{"compound": "monoclinic Al2Se2S", "space_group": "#8", "system": "on the lattice of Ga2Se2S", "method": "mTASK", "calculated smallest direct gap [eV]": 4.082}
{"compound": "monoclinic NbMg4S3O2", "space_group": "#8", "method": "MACE-MPA-0 (machine-learned potential)", "remark": "doubtful: the cell and its end members may not have kept one structure", "alloy formation enthalpy from the I4/m parent compounds Mg4NbO5 and Mg4NbS5 [meV atom⁻¹]": 168.7}
{"compound": "rhombohedral AlMgC", "space_group": "#166", "method": "r2SCAN+rVV10", "monolayer thickness between outermost atomic centers [Å]": 5.87, "lattice strain on going from bulk to free-standing monolayer [%]": -0.2, "center-to-center distance between adjacent layers in the bulk [Å]": 8.40, "min. interlayer contact length [Å]": 3.21}
{"compound": "rhombohedral MnAg2CaBr6", "space_group": "#148", "method": "r2SCAN+U+rVV10", "E(VB) − E(VB−1) in the spin channel of the valence-band maximum [eV]": 0.00}
{"compound": "monoclinic C9H9ClO3", "space_group": "#4", "method": "DFT (LDA)", "calculated band-gap energy [eV]": 2.85}
{"compound": "ZnIn2SnP4", "space_group": "I-42m", "method": "evGW0 from r2SCAN", "evGW0 direct band gap [eV]": 1.60}
{"compound": "antiperovskite AlTi3N(1 0 0)", "method": "DFT (r2SCAN)", "γ_surf [J/m²]": 1.80}
{"compound": "LaInGeS4", "space_group": "P21", "system": "self-trapped electron", "method": "r2SCAN+rVV10", "polaron binding energy [eV]": 0.16, "depth of the level below the bottom of the conduction band [eV]": 1.00, "energy cost of the lattice distortion [eV]": 0.84}
{"compound": "orthorhombic IrBaGe2", "space_group": "#63", "method": "DFT (r2SCAN)", "DOS at the Fermi level [per eV per atom]": 0.51}
{"compound": "orthorhombic Co3Ni3RuTi", "space_group": "#38", "system": "on the lattice of TiRuNi3Al3", "method": "OFR2", "calculated band-gap energy [eV]": 0.00}
{"compound": "triclinic RbAgS2O8", "space_group": "#2", "method": "DFT (r2SCAN)", "conduction-band density-of-states effective mass [m_0]": 16, "electron effective density of states (Nc) at room temperature [per cm³]": 1.6e+21, "spacing of the two lowest CBs [eV]": 4.70, "effective hole mass [m_0]": 3.8, "hole density-of-states effective mass [m_0]": 3.7, "effective density of states in the valence band at room temperature [per cm³]": 1.8e+20}
{"compound": "rhombohedral TiSc2NiO6", "space_group": "#146", "method": "r2SCAN+U", "bulk modulus divided by modulus of rigidity": 2.22, "speed of sound (longitudinal) [km s⁻¹]": 8.21, "transverse speed of sound [km s⁻¹]": 4.35, "mean sound speed [km s⁻¹]": 4.86, "θ_Debye [K]": 654, "κph,min [W/(m K)]": 1.9}